DFT results

formula; symmetry; case; functional; ratio of coherences' conductivity κ_C to total lattice thermal conductivity at room temperature (Boltzmann equation, machine-learned force field) [%]; fractional four-phonon scattering rate Γ_4/Γ_tot of heat-carrying phonons at room temperature from the Boltzmann transport equation (BTE) using an ML interatomic potential [%]; phonon mean free path at which the normalized cumulative κ_L reaches 0.5 (BTE with an MLFF, T = 300 K) [nm]; lattice contribution to the a-axis thermal conductivity at room temperature (MLFF + BTE) [W/m·K]; lattice thermal conductivity along the b axis at room temperature from the Boltzmann transport equation with a machine-learning potential [W/m·K]; lattice contribution to the c-axis thermal conductivity at room temperature from Boltzmann transport theory with a machine learning potential (MLP) [W/m·K]
Li3TaO4 (lithium tantalum oxide); I-43m; temperature: 300; Boltzmann equation in PET-MAD, on a structure that the potential relaxed and DFT didn't; 16.88; 3.6; 36.5; 4.06; 4.06; 4.06
IrP3 (iridium phosphide); Im-3; temperature: 300; Boltzmann equation in PET-MAD, on a structure that the potential relaxed and DFT didn't; 0.98; 3.0; 189.7; 23.03; 23.03; 23.03
Sn3As4 (tin arsenide); I-42m; temperature: 300; Boltzmann equation in PET-MAD, on a structure that the potential relaxed and DFT didn't; 1.00; 10.0; 104.5; 8.01; 8.01; 9.64
GaIn3LiP3TeS; Imm2; temperature: 300; Boltzmann equation in PET-MAD, on a structure that the potential relaxed and DFT didn't; 0.37; 16.3; 142.5; 20.73; 19.65; 6.17
HoS2 (holmium sulfide); P-1; temperature: 300; Boltzmann equation in PET-OMat, on a structure that the potential relaxed and DFT didn't; 3.15; 9.2; 25.8; 3.40; 3.97; 2.89
K7Ba5Cu7O12 (potassium barium copper oxide); Cm; temperature: 300; Boltzmann equation in PET-MAD, on a structure that the potential relaxed and DFT didn't; 18.95; 6.7; 40.0; 1.65; 1.67; 1.39